r2SCAN+rVV10 run on K-Hg-Sn compound K2Hg3Sn2 (No. 166), (0001) surface plane finished: work function = 3.05 eV
r²SCAN run on (1 1 1)-oriented MnP-type zirconium monotelluride surface finished: work function = 3.07 eV